Computed values

## VIr<sub>2</sub>Zn (P4/mmm)
PBEsol results
E<sub>form</sub>: -0.40 eV atom⁻¹

## La4Pt6O19 (I23)
r2SCAN results
La 5d partial density of states at the Fermi level per eV per La atom: 0.051
La 4f partial density of states at the Fermi level per eV per La atom: 0.010
Pt 5d partial density of states at the Fermi level per eV per Pt atom: 0.70
O 2p partial density of states at the Fermi level per eV per O atom: 0.25

## Ti<sub>6</sub>RhCu (Fmmm), substitutional Ni on the Cu site (Ni<sub>Cu</sub>), 1 in 4
PBEsol results
energy of substitution: -0.59 eV

## Ba<sub>5</sub>OS<sub>4</sub> (R-3m)
the Bethe-Salpeter equation for an X-ray absorption spectrum (on r2SCAN's bands) results
Bethe–Salpeter S 1s photoabsorption cross section at the lowest-energy peak: 0.20 Mb

## Ba<sub>2</sub>SrUO<sub>6</sub> (P2<sub>1</sub>/c), hole carriers
HSE06 + spin-orbit coupling results
(S²σ/τ)_max at T = 300 K: 16 ×10¹⁰ W/(m K² s)
(S²σ/τ)_max at T = 600 K: 20 ×10¹⁰ W/(m K² s)
(S²σ/τ)_max at T = 900 K: 19 ×10¹⁰ W/(m K² s)

## La<sub>2</sub>Pt (R-3m)
r2SCAN results
mean atomic volume: 33.6 Å3/atom

## Mg<sub>3</sub>In<sub>2</sub>Si<sub>3</sub>O<sub>12</sub> (Pnma)
PBEsol results
E<sub>form</sub>: -2.56 eV atom⁻¹

## (10-11) Zr<sub>5</sub>C<sub>4</sub>N surface (R-3m), outermost layer a half-occupied layer of C, subsurface Zr and N and, on the other side, outermost layer a half-occupied layer of C, subsurface Zr, C, Zr, C, Zr and C
r2SCAN results
surface energy averaged over both terminations: 3.34 J/m^2
mean tensile surface stress averaged over in-plane directions: -1.2 N/m

## Y<sub>2</sub>MgRh<sub>4</sub>P<sub>3</sub> (P-4m2)
r2SCAN results
Bader partial charge averaged over Y sites: 1.78 e
Bader partial charge averaged over Mg sites: 1.59 e
Bader partial charge averaged over Rh sites: -0.78 e
Bader partial charge averaged over P sites: -0.68 e

## amorphous AlN, As on Al's site, mean over sites
HSE06 results
remark: this method missed its lab check in oxides; a learned potential made the glass
vertical charge transition level above the VBM, charge +1 to 0: 2.37 eV
vertical (Franck–Condon) +1 → 0 transition level below the CBM: 1.14 eV
vertical charge transition level above the VBM, charge -1 to 0: 1.57 eV
vertical (Franck–Condon) -1 → 0 transition level below the CBM: 1.94 eV

## NbSe2Br2 (C2/m), on the lattice of NbSe2I2
rVV10 results
remark: without LO-TO splitting
top zone-centre optical mode: 314 cm^-1

## La<sub>2</sub>ThS<sub>5</sub> (Pnma)
r2SCAN results
conduction-band density-of-states effective mass: 0.80 m_e
N<sub>c</sub> at 300 K: 1.8e+19 cm^-3
gap to the next-higher conduction band: 0.30 eV
hole mass: 0.87 m_e
density-of-states mass m<sub>d</sub>* for holes: 0.83 m_e
effective density of states for holes at T = 300 K: 1.9e+19 cm^-3

## Sr2YCu2AlO7 (Ima2)
r2SCAN results
rms vibrational amplitude of Cu in the a direction at 298 K: 0.096 Å
u<sub>rms</sub>(Cu) along b at 298 K: 0.059 Å
Cu c-axis RMS displacement at 298 K: 0.058 Å
rms vibrational amplitude of Al in the a direction at 298 K: 0.068 Å
u<sub>rms</sub>(Al) along b at 298 K: 0.072 Å
Al c-axis RMS displacement at 298 K: 0.071 Å

## Sc<sub>6</sub>MgFe<sub>2</sub> (Immm)
r2SCAN results
magnetic moment per atom: 0.20 Bohr magnetons per atom

## CuHSe (P-1)
HSE06+D3(BJ) results
calculated E<sub>gap</sub>: 0.00 eV

## FeIrGa (P-62m)
r2SCAN results
ε<sub>2</sub>^inter(3 eV): 16
ε<sub>2</sub>^inter(5 eV): 7.8

## Cu2HgSnTe2S2 (Fmm2)
r2SCAN + spin-orbit coupling results
remark: The undoped crystal's own electrons and holes change the coefficient by 10 μV/K or more up to 10²⁰ per cm³ at 300 K, up to 10²⁰ at 600 K and up to 10²¹ at 900 K, and the second set's often at heavier doping and lower temperature too. Those values, of which some even have their sign reversed, hang on the overlap, and on giving electrons and holes the same relaxation time. r2SCAN can close a real gap. HSE06 gives these bands a gap of 0.23 eV
σ<sub>c</sub>/τ (undoped, 300 K): 4.4 ×10¹⁸ per Ω m s
σ<sub>c</sub>/τ (undoped, 600 K): 6.2 ×10¹⁸ per Ω m s
σ<sub>c</sub>/τ (undoped, 900 K): 8.9 ×10¹⁸ per Ω m s

## BaGa2Si2O8 (C2/c), Cr on Ga's site, site 8f at 0.13 0.43 0.89, in the growth that favours it most
r2SCAN with HSE06 band edges results
defect formation energy of the +2 charge state for E<sub>F</sub> at the valence band edge: -2.93 eV
defect formation energy of the +1 charge state for E<sub>F</sub> at the valence band edge: -1.85 eV
defect formation energy of the 0 charge state for E<sub>F</sub> at the valence band edge: 1.47 eV
defect formation energy of the -1 charge state for E<sub>F</sub> at the valence band edge: 6.36 eV
defect formation energy of the -2 charge state for E<sub>F</sub> at the valence band edge: 12.08 eV

## MgMnB2O5 (P-1)
r2SCAN+U results
rms vibrational amplitude of B in the a direction at 298 K: 0.081 Å
u<sub>rms</sub>(B) along b at 298 K: 0.070 Å
B c-axis RMS displacement at 298 K: 0.072 Å
rms vibrational amplitude of O in the a direction at 298 K: 0.099 Å
u<sub>rms</sub>(O) along b at 298 K: 0.081 Å
O c-axis RMS displacement at 298 K: 0.080 Å

## melilite-type Y<sub>2</sub>Be<sub>2</sub>SiO<sub>7</sub>
r2SCAN results
E<sub>form</sub>: -3.45 eV atom⁻¹

## Hf<sub>3</sub>TiSe<sub>8</sub> (R-3m), at 1.5 GPa
r2SCAN+D3(BJ) results
calculated E<sub>gap</sub>: 0.19 eV

## GaF3 (Cmcm), holes
HSE06 + spin-orbit coupling results
remark: The holes are so heavy that they may hop rather than move in bands, which the calculation assumes
thermoelectric power at 600 K and a carrier density of 1e+18 cm⁻³: 845 μV K⁻¹
thermoelectric power at 600 K and a carrier density of 1e+19 cm⁻³: 647 μV K⁻¹
thermoelectric power at 600 K and a carrier density of 1e+20 cm⁻³: 449 μV K⁻¹
thermoelectric power at 600 K and a carrier density of 1e+21 cm⁻³: 254 μV K⁻¹

## HfZr2FeCu2Al3 (Amm2)
r2SCAN results
N(E<sub>F</sub>) with SOC: 0.74 per eV per atom
atomization energy per atom with SOC: 4.89 eV atom⁻¹

## ThTe2 (Pnma)
PBEsol results
mean atomic volume: 30.3 Å3/atom